DFT results

Formula; Symmetry; Case; Functional; Electron work function [eV]
MnRh; Pm-3m; (111) surface, ending in Rh over Mn; r2SCAN; 4.38
ScRh2Al; Fm-3m; (100) surface, ending in ScAl over 2 Rh; r2SCAN; 3.38
La8SnBi5 intermetallic; I-4; (001) surface, top layer Sn, then 2 La; r2SCAN+rVV10; 3.39
Pd4Au2Cu5 intermetallic; C2/m; (100) surface, 19.2 Å film; r2SCAN; 4.68
MnCuGa intermetallic; P-62m; (10-10) surface, 20.1 Å film; vdW-DF-cx; 4.29
TaGe2; P6222; (0001) surface, ending in TaGe2 over TaGe2; r2SCAN; 4.43
cesium bismuth fluoride Cs2BiF6; Fm-3m; (111) surface, 21.5 Å film; r2SCAN; 5.61
cobalt germanide Co2Ge; Pnma; (210) surface, top layer CoGe, then Co; r2SCAN; 4.72
V2Ni3 intermetallic; Cmcm; (001) surface, 8.2 Å film; r2SCAN+rVV10; 4.81
Nb7S12; C2/m; sheet, 1 layer; r2SCAN+D3(BJ); 6.13
Ir2Sn3 intermetallic; P-3m1; (10-10) surface; r2SCAN; 4.43
cesium chromium chloride Cs2CrCl4; I4/mmm; (101) surface, top layer a half layer of Cl, then Cs; r2SCAN+rVV10; 3.06
Ti4MnAl3 intermetallic; P4/mmm; (421) surface; PBEsol; 3.94
Ti2NbAg4Au2In; P4/mmm; (001) surface, another cut; r2SCAN; 4.28
MgSnP; P4/nmm; (100) surface, 17.5 Å film; r2SCAN+SOC; 3.91
CaNiSb2; P4/nmm; (100) surface, 6.5 Å film; LDA; 3.96
Cu2BS3; Cc; (110) surface, ending in half a plane of CuS over CuS and S; r2SCAN; 5.33
Gd2Au2Sn intermetallic; P4/mbm; (100) surface, top layer Au, then Gd; r2SCAN; 3.80
BaSr2Ga4 intermetallic; Immm; (011) surface, top layer a half layer of Ba, then Sr; r2SCAN; 1.89
barium copper iridium oxide Ba2Cu2IrO6; R-3m; (0001) surface, top layer Ba, then CuO3; r2SCAN; 2.52
TaNb2Ir intermetallic; P42/mmc; (001) surface, top layer Nb2Ir, then Ta; r2SCAN; 4.43
U2Ir2Sn intermetallic; P4/mbm; (201) surface, top layer Ir, then U; r2SCAN; 3.40
MnCoP; Pnma; (210) surface; r2SCAN; 4.52
LaRh3Ga2 intermetallic; P6/mmm; (0001) surface, top layer 3 Rh, then LaGa2; r2SCAN; 4.76